DFT results

Within r2SCAN, Na2BeF4 (P21/c) is found to have a mean on site force constant (Na) of 58 N/m, a mean on site force constant (Be) of 320 N/m and a mean on site force constant (F) of 134 N/m. GaRhS3 (Pnma) was studied in r2SCAN, where its mean on site force constant (Ga) equals 187 N/m, its mean on site force constant (Rh) equals 284 N/m and its mean on site force constant (S) equals 171 N/m. Within r2SCAN, Li8N2Se (I41md) is found to have a mean on site force constant (Li) of 75 N/m, a mean on site force constant (N) of 154 N/m and a mean on site force constant (Se) of 54 N/m. Within r2SCAN, TiSn9O20 (C2/m) is found to have a mean on site force constant (Ti) of 280 N/m, a mean on site force constant (Sn) of 418 N/m and a mean on site force constant (O) of 237 N/m. SrCaSn2O6 (Pmn21) was studied in r2SCAN, where its mean on site force constant (Sr) equals 136 N/m, its mean on site force constant (Ca) equals 110 N/m, its mean on site force constant (Sn) equals 424 N/m and its mean on site force constant (O) equals 187 N/m. monoclinic Ba2CoTiO6 (C2/m, No. 12) was studied in r²SCAN+U, where its mean on site force constant (Ba) equals 97 N/m, its mean on site force constant (Co) equals 344 N/m, its mean on site force constant (Ti) equals 358 N/m and its mean on site force constant (O) equals 167 N/m. Within r²SCAN+rVV10, CuP4Se4I (Cmce) is found to have a mean on site force constant (Cu) of 84 N/m, a mean on site force constant (P) of 207 N/m, a mean on site force constant (Se) of 132 N/m and a mean on site force constant (I) of 58 N/m. monoclinic LaCuTe2 (P2_1/c, No. 14) was studied in r²SCAN+rVV10, where its mean on site force constant (La) equals 96 N/m, its mean on site force constant (Cu) equals 45 N/m and its mean on site force constant (Te) equals 95 N/m.